Calculated properties

antiperovskite AlLu3C [#221] by HSE06 => cell volume V (5 atoms) 107.7 Å³
scrutinyite-type SnO2 by revPBE => cell volume 154.6 Å³, number of formula units Z 4
SnTi3O8 [#71] by BLYP => volume of the conventional unit cell (Z = 2) 275.6 Å³
BiNd2O2 [#139] by r2SCAN => cell volume V 224.6 Å³, number of atoms in the cell 10
L12 Pd3Cr [#221] by SevenNet-0 (machine-learned potential) (remark: not the ground state) => unit-cell volume (4 atoms) 59.88 Å³
Al4Ir3Pt [#229] by MACE-MPA-0 (machine-learned potential) => conventional cell volume (Z = 2) 222.4 Å³, volume per atom 13.90 Å³
AlSc4N3 [#194] by r2SCAN+rVV10 => unit cell volume (16 atoms) 218.6 Å³
Rb3VBr3Cl2 [P63/mcm] by r2SCAN+U => volume of the conventional unit cell 556.0 Å³, number of atoms in the cell 18
Cd4SSe3 [P4/mmm] by rev-vdW-DF2 => cell volume 180.0 Å³, number of formula units Z 1
W3TiS7Se [#156] by r2SCAN+D3(BJ) => conventional cell volume (12 atoms) 221.7 Å³
clinoenstatite (MgSiO3) [#14] by rigid-ion Morse (force field) => unit cell volume (40 atoms) 429.3 Å³, volume per atom 10.73 Å³
Rb6O2ClBr [#65] by MACE-MPA-0 (machine-learned potential) => unit cell volume 665.7 Å³, number of formula units Z 2